r2SCAN run on CdCu₂GeS₃Te in Cm finished: C46 = -1.0 GPa